romarchite (tin monoxide), yttrium dopant on a tin site complexed with a potassium dopant on a tin site by HSE => binding energy of the complex (energy cost of separating the pair) for (K_Sn-Y_Sn)⁰ formed from K_Sn⁻ + Y_Sn⁺ 0.26 eV
α-quartz SiO2 (space group P3221), N on O's site next to N on O's site by r²SCAN (remark: the host may rearrange around N_O–N_O(0); N_O–N_O(0) may not be converged) => binding energy of the complex (energy cost of separating the pair) for (N_O-N_O)⁰ formed from N_O⁰ + N_O⁰ 0.81 eV
2H-tungsten disulfide (space group P6_3/mmc), rhenium dopant on a tungsten site complexed with a chlorine dopant on a sulfur site by HSE (remark: the donor level of Re_W is probably too deep) => binding energy of the complex (energy cost of separating the pair) for (Cl_S-Re_W)⁺ formed from Cl_S⁺ + Re_W⁰ 0.40 eV, binding energy of the complex (energy cost of separating the pair) for (Cl_S-Re_W)⁰ formed from Cl_S⁰ + Re_W⁰ 1.01 eV
zircon-type ZrSiO4, yttrium dopant on a zirconium site complexed with a lanthanum dopant on a zirconium site by HSE => binding energy of the complex (energy cost of separating the pair) for Fermi level in the middle of the gap -0.29 eV, binding energy of the complex (energy cost of separating the pair) for Fermi level at the host's own trapped electron's level -0.29 eV, binding energy of the complex (energy cost of separating the pair) for neutral pair from neutral constituents 0.21 eV
hexagonal germanium dioxide, yttrium dopant on a germanium site complexed with a silicon dopant on a germanium site by PBE0 (remark: Si_Ge–Y_Ge can rearrange into a lower defect; the host may rearrange around Si_Ge–Y_Ge(+2); Y_Ge can rearrange into a lower defect; the host may rearrange around Y_Ge(+2); a lower state of Y_Ge(+2) may be missing) => binding energy of the complex (energy cost of separating the pair) for (Si_Ge-Y_Ge)²⁺ formed from Si_Ge⁰ + Y_Ge²⁺ 0.05 eV
IGZO (InGaZnO4) (space group P2/m), tungsten dopant on an indium site complexed with a tin dopant on a gallium site, modeled as an ordered alloy by HSE (remark: Sn_Ga–W_In(+3) can rearrange into a lower defect) => binding energy of the complex (energy cost of separating the pair) for (Sn_Ga-W_In)³⁺ formed from Sn_Ga⁺ + W_In²⁺ -0.55 eV
zinc telluride (ZnTe), interstitial hydrogen complexed with a chlorine dopant on a tellurium site by HSE => binding energy of the complex (energy cost of separating the pair) for Fermi level at the valence band maximum -0.28 eV, binding energy of the complex (energy cost of separating the pair) for Fermi level in the middle of the gap 1.16 eV, binding energy of the complex (energy cost of separating the pair) for neutral pair from neutral constituents 2.76 eV
silicon (Si), substitutional sulfur dopant complexed with a substitutional bismuth dopant by r²SCAN => binding energy of the complex (energy cost of separating the pair) for (Bi_Si-S_Si)⁺ formed from Bi_Si⁺ + S_Si⁰ 1.18 eV
BN (space group F-43m), O on N's site next to a vacancy of B by PBE0 (remark: v_B(-3) may not be converged) => binding energy of the complex (energy cost of separating the pair) for (O_N-Va_B)²⁻ formed from O_N⁺ + Va_B³⁻ 4.15 eV
4H-SiC (space group P63mc), Ga on Si's site next to Sc on Si's site by r²SCAN => binding energy of the complex (energy cost of separating the pair) for (Ga_Si-Sc_Si)⁰ formed from Ga_Si⁰ + Sc_Si⁰ 0.22 eV, binding energy of the complex (energy cost of separating the pair) for (Ga_Si-Sc_Si)⁻ formed from Ga_Si⁻ + Sc_Si⁰ 0.22 eV, binding energy of the complex (energy cost of separating the pair) for (Ga_Si-Sc_Si)²⁻ formed from Ga_Si⁻ + Sc_Si⁻ -0.48 eV
gallium phosphide (GaP), vacant gallium site complexed with a nitrogen dopant on a phosphorus site by HSE (remark: N_P–v_Ga can rearrange into a lower defect; v_Ga can rearrange into a lower defect) => binding energy of the complex (energy cost of separating the pair) for (N_P-Va_Ga)⁰ formed from N_P⁰ + Va_Ga⁰ 0.05 eV, binding energy of the complex (energy cost of separating the pair) for (N_P-Va_Ga)⁻ formed from N_P⁰ + Va_Ga⁻ 0.45 eV, binding energy of the complex (energy cost of separating the pair) for (N_P-Va_Ga)²⁻ formed from N_P⁰ + Va_Ga²⁻ 0.44 eV, binding energy of the complex (energy cost of separating the pair) for (N_P-Va_Ga)³⁻ formed from N_P⁰ + Va_Ga³⁻ 0.51 eV
HfZrO4 (space group Pc), Sc on Hf's site next to Sc on Hf's site, an ordered alloy by r²SCAN => binding energy of the complex (energy cost of separating the pair) for (Sc_Hf-Sc_Hf)⁰ formed from Sc_Hf⁰ + Sc_Hf⁰ 0.65 eV, binding energy of the complex (energy cost of separating the pair) for (Sc_Hf-Sc_Hf)²⁻ formed from Sc_Hf⁻ + Sc_Hf⁻ -0.13 eV
beta-Ga2O3 (space group C2/m), Sn on Ga's site next to Zr on Ga's site by HSE => binding energy of the complex (energy cost of separating the pair) for Fermi level at the host's own trapped hole's level -0.41 eV, binding energy of the complex (energy cost of separating the pair) for Fermi level in the middle of the gap -0.41 eV, binding energy of the complex (energy cost of separating the pair) for Fermi level at the conduction band minimum -0.41 eV, binding energy of the complex (energy cost of separating the pair) for neutral pair from neutral constituents -0.41 eV
aluminum arsenide (AlAs), vacant arsenic site complexed with an oxygen dopant on an arsenic site by HSE (remark: the host may rearrange around O_As–v_As(-1); O_As–v_As can rearrange into a lower defect) => binding energy of the complex (energy cost of separating the pair) for (O_As-Va_As)⁻ formed from O_As⁰ + Va_As⁻ 1.20 eV
beta-silicon nitride, titanium dopant on a silicon site complexed with a phosphorus dopant on a silicon site by HSE (remark: some electrons of P_Si–Ti_Si(-5) may be the host's own; P_Si–Ti_Si(-5) may not be converged; some electrons of P_Si(-3) may be the host's own) => binding energy of the complex (energy cost of separating the pair) for (P_Si-Ti_Si)⁵⁻ formed from P_Si³⁻ + Ti_Si²⁻ -1.14 eV
cubic indium oxide, vacant indium site complexed with a magnesium dopant on an indium site by HSE (remark: the host may rearrange around Mg_In–v_In(+1); the host may rearrange around v_In(+1)) => binding energy of the complex (energy cost of separating the pair) for (Mg_In-Va_In)⁺ formed from Mg_In⁰ + Va_In⁺ 1.10 eV
hexagonal La2O3 (space group P-3m1), Hf on La's site next to Y on La's site by HSE => binding energy of the complex (energy cost of separating the pair) for (Hf_La-Y_La)⁺ formed from Hf_La⁺ + Y_La⁰ 0.17 eV
magnesium oxide (MgO), nitrogen dopant on an oxygen site complexed with an aluminum dopant on a magnesium site by r²SCAN (remark: Al_Mg–N_O(+4) may not be converged) => binding energy of the complex (energy cost of separating the pair) for (Al_Mg-N_O)⁴⁺ formed from Al_Mg⁺ + N_O³⁺ -0.63 eV
molybdenite (molybdenum disulfide) (space group P6_3/mmc), tungsten dopant on a molybdenum site complexed with a nitrogen dopant on a sulfur site by HSE => binding energy of the complex (energy cost of separating the pair) for Fermi level at the valence band maximum 0.07 eV, binding energy of the complex (energy cost of separating the pair) for Fermi level in the middle of the gap 0.07 eV, binding energy of the complex (energy cost of separating the pair) for Fermi level at the conduction band minimum 0.07 eV, binding energy of the complex (energy cost of separating the pair) for neutral pair from neutral constituents 0.07 eV
zinc-blende InP (space group F-43m), Cd on In's site next to N on P's site by HSE => binding energy of the complex (energy cost of separating the pair) for Fermi level at the valence band maximum 0.11 eV, binding energy of the complex (energy cost of separating the pair) for Fermi level in the middle of the gap 0.11 eV, binding energy of the complex (energy cost of separating the pair) for Fermi level at the conduction band minimum 0.11 eV, binding energy of the complex (energy cost of separating the pair) for neutral pair from neutral constituents 0.11 eV
gallium arsenide (GaAs), tellurium dopant on an arsenic site complexed with an indium dopant on a gallium site by HSE => binding energy of the complex (energy cost of separating the pair) for (In_Ga-Te_As)⁺ formed from In_Ga⁰ + Te_As⁺ -0.01 eV
monoclinic ZrO2 (space group P21/c), Al on Zr's site next to a vacancy of O by r²SCAN => binding energy of the complex (energy cost of separating the pair) for (Al_Zr-Va_O)²⁺ formed from Al_Zr⁰ + Va_O²⁺ 0.95 eV, binding energy of the complex (energy cost of separating the pair) for (Al_Zr-Va_O)⁺ formed from Al_Zr⁻ + Va_O²⁺ 1.14 eV, binding energy of the complex (energy cost of separating the pair) for (Al_Zr-Va_O)⁰ formed from Al_Zr⁻ + Va_O⁺ 0.57 eV, binding energy of the complex (energy cost of separating the pair) for (Al_Zr-Va_O)⁻ formed from Al_Zr⁻ + Va_O⁰ 0.09 eV
zircon-type hafnium silicate, silicon-on-hafnium antisite complexed with a lanthanum dopant on a hafnium site by HSE (remark: the host may rearrange around Si_Hf(+2)) => binding energy of the complex (energy cost of separating the pair) for (La_Hf-Si_Hf)²⁺ formed from La_Hf⁰ + Si_Hf²⁺ 0.79 eV
wurtzite beryllium oxide, lithium dopant on a beryllium site complexed with a lithium dopant on a beryllium site by r²SCAN => binding energy of the complex (energy cost of separating the pair) for (Li_Be-Li_Be)⁻ formed from Li_Be⁻ + Li_Be⁰ 0.30 eV, binding energy of the complex (energy cost of separating the pair) for (Li_Be-Li_Be)²⁻ formed from Li_Be⁻ + Li_Be⁻ -0.82 eV
theta-alumina, vacant oxygen site complexed with a magnesium dopant on an aluminum site by HSE => binding energy of the complex (energy cost of separating the pair) for Fermi level at the valence band maximum 0.56 eV, binding energy of the complex (energy cost of separating the pair) for Fermi level in the middle of the gap 1.30 eV, binding energy of the complex (energy cost of separating the pair) for Fermi level at the conduction band minimum 0.33 eV, binding energy of the complex (energy cost of separating the pair) for neutral pair from neutral constituents 3.35 eV
cubic scandium oxide, vacant scandium site complexed with a vacant oxygen site by HSE => binding energy of the complex (energy cost of separating the pair) for Fermi level in the middle of the gap 2.56 eV, binding energy of the complex (energy cost of separating the pair) for Fermi level at the conduction band minimum -0.09 eV, binding energy of the complex (energy cost of separating the pair) for neutral pair from neutral constituents 6.24 eV
aluminum nitride (AlN), zirconium dopant on an aluminum site complexed with a boron dopant on an aluminum site by HSE => binding energy of the complex (energy cost of separating the pair) for (B_Al-Zr_Al)²⁺ formed from B_Al⁺ + Zr_Al⁺ -0.15 eV, binding energy of the complex (energy cost of separating the pair) for (B_Al-Zr_Al)⁺ formed from B_Al⁰ + Zr_Al⁺ 0.17 eV, binding energy of the complex (energy cost of separating the pair) for (B_Al-Zr_Al)⁰ formed from B_Al⁰ + Zr_Al⁰ 0.44 eV, binding energy of the complex (energy cost of separating the pair) for (B_Al-Zr_Al)⁻ formed from B_Al⁰ + Zr_Al⁻ 0.64 eV
2H-tungsten diselenide, vacant tungsten site complexed with a vacant selenium site by HSE (remark: a lower state of v_Se–v_W(-1) may be missing) => binding energy of the complex (energy cost of separating the pair) for (Va_Se-Va_W)⁻ formed from Va_Se⁰ + Va_W⁻ 2.24 eV
rhombohedral perovskite lanthanum aluminate, vacant aluminum site complexed with a hafnium dopant on an aluminum site by HSE (remark: a level of Hf_Al–v_Al may be missing) => binding energy of the complex (energy cost of separating the pair) for (Hf_Al-Va_Al)²⁻ formed from Hf_Al⁺ + Va_Al³⁻ 0.16 eV
anatase TiO2 (space group I41/amd), Nb on Ti's site next to Y on Ti's site by r²SCAN => binding energy of the complex (energy cost of separating the pair) for (Nb_Ti-Y_Ti)⁺ formed from Nb_Ti⁺ + Y_Ti⁰ 0.03 eV, binding energy of the complex (energy cost of separating the pair) for (Nb_Ti-Y_Ti)⁰ formed from Nb_Ti⁺ + Y_Ti⁻ 0.08 eV
cadmium telluride (CdTe), vacant cadmium site complexed with a phosphorus dopant on a tellurium site by HSE (remark: the host may rearrange around P_Te–v_Cd(+1); P_Te–v_Cd can rearrange into a lower defect; the host may rearrange around P_Te(+1)) => binding energy of the complex (energy cost of separating the pair) for (P_Te-Va_Cd)⁺ formed from P_Te⁺ + Va_Cd⁰ 1.34 eV
cubic Y2O3 (space group Ia-3), F on O's site next to Ge on Y's site by PBE0 => binding energy of the complex (energy cost of separating the pair) for (F_O-Ge_Y)²⁺ formed from F_O⁺ + Ge_Y⁺ 0.27 eV, binding energy of the complex (energy cost of separating the pair) for (F_O-Ge_Y)⁰ formed from F_O⁺ + Ge_Y⁻ 1.00 eV, binding energy of the complex (energy cost of separating the pair) for (F_O-Ge_Y)⁻ formed from F_O⁰ + Ge_Y⁻ 1.37 eV, binding energy of the complex (energy cost of separating the pair) for (F_O-Ge_Y)²⁻ formed from F_O⁻ + Ge_Y⁻ 1.43 eV